formula, space group, case, method, energy of formation [eV/atom]
AuAgPt₆, P4/mmm, "m/n superlattice, m = 1, n = 1", PBEsol, 0.04
A15 Mo3Pt, Pm-3n, -, r2SCAN, -0.10
Ga₂Ti₂Y₂B, C2/m, -, PBEsol, -0.35
Sc₂Ca₂Si₂O, I4/mmm, -, SevenNet-l3i5 (machine-learned potential), -1.34